Computed values

Sc8P3Te3Se (R-3m) was studied in DFT-r2SCAN, where its bare plasma frequency ω_pl equals 2.25 eV, its rms Fermi velocity ⟨v_F²⟩^(1/2) equals 3.07 ×10⁵ m/s, its ρλ equals 32.8 ×10⁻¹⁶ Ω m², its minimum plasma frequency equals 1.35 eV, its maximum plasma frequency equals 2.59 eV and its resistivity–mean free path product along the best axis equals 25.6 ×10⁻¹⁶ Ω m². Within DFT-r2SCAN, monoclinic Au₃Pd₄Y₂ (#12) is found to have a bare plasma frequency ω_pl of 4.30 eV, an rms Fermi velocity ⟨v_F²⟩^(1/2) of 6.23 ×10⁵ m/s, a ρλ of 17.3 ×10⁻¹⁶ Ω m², a minimum plasma frequency of 3.28 eV, a maximum plasma frequency of 5.07 eV and a resistivity–mean free path product along the best axis of 12.7 ×10⁻¹⁶ Ω m². Within r2SCAN+rVV10, tetragonal Sn₂InSe₄ (#122) is found to have a bare plasma frequency ω_pl of 2.67 eV, an rms Fermi velocity ⟨v_F²⟩^(1/2) of 5.59 ×10⁵ m/s, a ρλ of 40.3 ×10⁻¹⁶ Ω m², a minimum plasma frequency of 2.26 eV, a maximum plasma frequency of 2.86 eV and a resistivity–mean free path product along the best axis of 36.7 ×10⁻¹⁶ Ω m². monoclinic Ag₇Te₅ (#12) was studied in r2SCAN+rVV10, where its bare plasma frequency ω_pl equals 2.83 eV, its rms Fermi velocity ⟨v_F²⟩^(1/2) equals 4.22 ×10⁵ m/s, its ρλ equals 29.6 ×10⁻¹⁶ Ω m², its minimum plasma frequency equals 1.77 eV, its maximum plasma frequency equals 3.93 eV and its resistivity–mean free path product along the best axis equals 17.7 ×10⁻¹⁶ Ω m². tetragonal In₆HfLa (#123) was studied in DFT-r2SCAN, where its bare plasma frequency ω_pl equals 5.01 eV, its rms Fermi velocity ⟨v_F²⟩^(1/2) equals 7.70 ×10⁵ m/s, its ρλ equals 16.7 ×10⁻¹⁶ Ω m², its minimum plasma frequency equals 4.88 eV, its maximum plasma frequency equals 5.07 eV and its resistivity–mean free path product along the best axis equals 16.0 ×10⁻¹⁶ Ω m². Within DFT-r2SCAN, rhombohedral Ti₅CN₄ (#166) is found to have a bare plasma frequency ω_pl of 6.33 eV, an rms Fermi velocity ⟨v_F²⟩^(1/2) of 6.26 ×10⁵ m/s, a ρλ of 8.06 ×10⁻¹⁶ Ω m², a minimum plasma frequency of 6.03 eV, a maximum plasma frequency of 6.47 eV and a resistivity–mean free path product along the best axis of 7.71 ×10⁻¹⁶ Ω m². orthorhombic AlGaAg₂ (#25) was studied in DFT-r2SCAN, where its bare plasma frequency ω_pl equals 6.74 eV, its rms Fermi velocity ⟨v_F²⟩^(1/2) equals 10.9 ×10⁵ m/s, its ρλ equals 12.2 ×10⁻¹⁶ Ω m², its minimum plasma frequency equals 6.32 eV, its maximum plasma frequency equals 7.34 eV and its resistivity–mean free path product along the best axis equals 10.8 ×10⁻¹⁶ Ω m². tetragonal Rh₃TiMg₂ (#123) was studied in DFT-r2SCAN, where its bare plasma frequency ω_pl equals 4.40 eV, its rms Fermi velocity ⟨v_F²⟩^(1/2) equals 5.87 ×10⁵ m/s, its ρλ equals 15.8 ×10⁻¹⁶ Ω m², its minimum plasma frequency equals 4.35 eV, its maximum plasma frequency equals 4.43 eV and its resistivity–mean free path product along the best axis equals 15.5 ×10⁻¹⁶ Ω m². TiFeIr2 (P4/mmm) was studied in DFT-r2SCAN, where its bare plasma frequency ω_pl equals 4.11 eV, its rms Fermi velocity ⟨v_F²⟩^(1/2) equals 3.53 ×10⁵ m/s, its ρλ equals 12.3 ×10⁻¹⁶ Ω m², its minimum plasma frequency equals 3.58 eV, its maximum plasma frequency equals 5.01 eV and its resistivity–mean free path product along the best axis equals 9.52 ×10⁻¹⁶ Ω m². Within DFT-r2SCAN, triclinic Pd₂Nb₅Ta₂ (#2) is found to have a bare plasma frequency ω_pl of 4.12 eV, an rms Fermi velocity ⟨v_F²⟩^(1/2) of 3.47 ×10⁵ m/s, a ρλ of 11.0 ×10⁻¹⁶ Ω m², a minimum plasma frequency of 3.80 eV, a maximum plasma frequency of 4.44 eV and a resistivity–mean free path product along the best axis of 9.53 ×10⁻¹⁶ Ω m². monoclinic PtPd₃Y₄ (#6) was studied in DFT-r2SCAN, where its bare plasma frequency ω_pl equals 3.67 eV, its rms Fermi velocity ⟨v_F²⟩^(1/2) equals 4.23 ×10⁵ m/s, its ρλ equals 16.3 ×10⁻¹⁶ Ω m², its minimum plasma frequency equals 3.03 eV, its maximum plasma frequency equals 4.15 eV and its resistivity–mean free path product along the best axis equals 13.1 ×10⁻¹⁶ Ω m². cubic Ga₄Ru₄Ca₃ (#217) was studied in DFT-r2SCAN, where its bare plasma frequency ω_pl equals 1.75 eV, its rms Fermi velocity ⟨v_F²⟩^(1/2) equals 2.93 ×10⁵ m/s and its ρλ equals 49.4 ×10⁻¹⁶ Ω m².